Computed values

formula; symmetry; theory; result
InScO3; R3c; MACE-MPA-0 (machine-learned potential); conventional cell volume (hexagonal axes, 30 atoms) 378.7 Å³
tetragonal SnCu3; I4/mmm; r2SCAN+SOC; conventional cell volume (Z = 2) 111.9 Å³
orthorhombic ZrHfO2Se2; Pmm2; PET-MAD-S 1.6+D3(BJ) (machine-learned potential); "unit cell volume 118.3 Å³; number of formula units Z 1"
triclinic C9H3BrOS2; P-1; r2SCAN+rVV10; "volume of the conventional unit cell 858.9 Å³; number of atoms in the cell 64"
MoO3; P63; DFT-LDA; "conventional cell volume (8 atoms) 93.63 Å³; volume per atom 11.70 Å³"
Sc4In2C; I4/mmm; MACE-MPA-0 (machine-learned potential); "cell volume V 301.9 Å³; number of atoms in the cell 14; volume per atom 21.56 Å³"
tetragonal Zr5Sc4; I4/mmm; r²SCAN; "conventional cell volume 426.1 Å³; number of formula units Z 2"
triclinic C19H14Cl3N2ORh; P-1; r2SCAN+rVV10; "unit cell volume 880.8 Å³; number of atoms in the cell 80"
chalcopyrite FeCuS2; -; DFT-LDA; "unit cell volume 254.1 Å³; number of atoms in the cell 16"
hexagonal AlInZn4O7; P63/mmc; SevenNet-l3i5 (machine-learned potential); conventional cell volume (Z = 2) 312.6 Å³
orthorhombic SiC; Pmma; GGA-PBE; "unit-cell volume 42.95 Å³; number of atoms in the cell 4; volume per atom 10.74 Å³"
RbKNaP; P63mc; GGA-PBEsol; "cell volume V 252.1 Å³; number of atoms in the cell 8"
tetragonal IrThBC; P4/nmm; r²SCAN; unit-cell volume (Z = 2) 115.2 Å³
Ta2TiSi6; C222; MACE-MPA-0 (machine-learned potential); unit cell volume (18 atoms) 258.1 Å³
cubic InPtMg; F-43m; r²SCAN; "volume of the conventional unit cell (Z = 4) 252.4 Å³; volume per atom 21.03 Å³"
monoclinic Be2MgHg2Se3Te2; Cm; rSCAN; "unit cell volume 513.3 Å³; number of atoms in the cell 20"
rhombohedral CuOs3Y2; R-3m; r²SCAN; unit cell volume (hexagonal axes, 18 atoms) 314.8 Å³
monoclinic CoRuSi2; P21; MACE-MPA-0 (machine-learned potential); unit cell volume (8 atoms) 96.56 Å³
monoclinic Cu7Mn; C2/m; r²SCAN; volume of the conventional unit cell (32 atoms) 378.6 Å³
monoclinic Al4Co2Si; C2/m; r²SCAN; "volume of the conventional unit cell 190.1 Å³; number of formula units Z 2"
rhombohedral HgB2GeO6; R-3; GGA-PBEsol; volume of the unit cell (hexagonal axes, 30 atoms) 302.4 Å³
montroydite (HgO); Pnma; HSE06+D3(BJ); unit cell volume (8 atoms) 130.3 Å³
In2Ni3Se2 shandite; -; r²SCAN; "unit cell volume (hexagonal axes, Z = 3) 360.5 Å³; volume per atom 17.17 Å³"
LiMg14Sn; Amm2; SevenNet-0 (machine-learned potential); "unit cell volume 724.7 Å³; number of formula units Z 2"
orthorhombic Be3HgS3Se; Pmm2; mBEEF; "cell volume V 140.2 Å³; number of formula units Z 1; volume per atom 17.52 Å³"
Cd3GeN; Pm-3m; WC; "volume of the unit cell 94.02 Å³; number of formula units Z 1"
cubic Cu2Ta; Fd-3m; GGA-PBEsol; "volume of the unit cell 318.8 Å³; number of formula units Z 8"
cubic AgRh7; Fm-3m; BLYP; "volume of the conventional unit cell (32 atoms) 490.5 Å³; volume per atom 15.33 Å³"
LiS; P-6m2; r²SCAN; "unit cell volume 67.24 Å³; number of atoms in the cell 4; volume per atom 16.81 Å³"
2H-ZnSe; -; TPSS; "volume of the unit cell 92.50 Å³; number of atoms in the cell 4"
rhombohedral Sn2Se2S; R-3m; rev-vdW-DF2; "volume of the unit cell (hexagonal axes) 376.1 Å³; number of atoms in the cell 15"
tetragonal Zn2FeY3; P4/mmm; r²SCAN; volume of the unit cell (Z = 1) 133.2 Å³